Q: What does r2SCAN meta-GGA give for TiPt6Sb (space group P4/mmm)?
A: The permittivity at 633 nm (ε1) is 13 and the permittivity at 633 nm (ε2) is 33.

Q: What does r2SCAN meta-GGA give for YPdPt2Ga2 (space group P-3m1)?
A: The permittivity at 633 nm (ε1) is -5.8 and the permittivity at 633 nm (ε2) is 13.

Q: What does r2SCAN meta-GGA give for Mg2Ir3PdSi4 (space group P-4m2)?
A: The permittivity at 633 nm (ε1) is -6.0 and the permittivity at 633 nm (ε2) is 22.

Q: What does r²SCAN+rVV10 give for Ni3PdTe8 (space group C2/m)?
A: The permittivity at 633 nm (ε1) is -5.3 and the permittivity at 633 nm (ε2) is 18.

Task: estimate the r2SCAN meta-GGA result for Y6Pd5Cu (space group Cmmm).
Answer: permittivity at 633 nm (ε1) -5.8 and permittivity at 633 nm (ε2) 9.4

Q: What does r2SCAN meta-GGA give for Ti3Cu4Si6 (space group I4/mmm)?
A: The permittivity at 633 nm (ε1) is 3.9 and the permittivity at 633 nm (ε2) is 24.

Task: estimate the r2SCAN meta-GGA result for LaCuSi (space group I41md).
Answer: permittivity at 633 nm (ε1) 3.2 and permittivity at 633 nm (ε2) 14

Q: What does r²SCAN+rVV10 give for Cm2SiI2 (space group P-3m1)?
A: The permittivity at 633 nm (ε1) is 5.8 and the permittivity at 633 nm (ε2) is 3.3.

Task: estimate the r2SCAN meta-GGA result for BaPd2Si2 (space group Cmcm).
Answer: permittivity at 633 nm (ε1) -0.47 and permittivity at 633 nm (ε2) 18

Q: What does r2SCAN meta-GGA give for SrPt2Zn (space group R-3m)?
A: The permittivity at 633 nm (ε1) is -1.1 and the permittivity at 633 nm (ε2) is 17.

Q: What does r2SCAN meta-GGA give for Ba3Ca4Ag4 (space group Immm)?
A: The permittivity at 633 nm (ε1) is -8.5 and the permittivity at 633 nm (ε2) is 6.3.

Q: What does r2SCAN meta-GGA give for Zr2PtCu (space group P2_1/m)?
A: The permittivity at 633 nm (ε1) is -4.9 and the permittivity at 633 nm (ε2) is 19.

Q: What does r2SCAN meta-GGA give for USbAs (space group P4/nmm)?
A: The permittivity at 633 nm (ε1) is 2.2 and the permittivity at 633 nm (ε2) is 19.

Q: What does r2SCAN meta-GGA give for Ta5FeRu4 (space group P4/mmm)?
A: The permittivity at 633 nm (ε1) is 8.3 and the permittivity at 633 nm (ε2) is 22.

Q: What does r2SCAN meta-GGA give for Hf3TiZn2 (space group P4mm)?
A: The permittivity at 633 nm (ε1) is 7.2 and the permittivity at 633 nm (ε2) is 22.

Q: What does r2SCAN meta-GGA give for Mg6NiCu (space group Amm2)?
A: The permittivity at 633 nm (ε1) is -22 and the permittivity at 633 nm (ε2) is 21.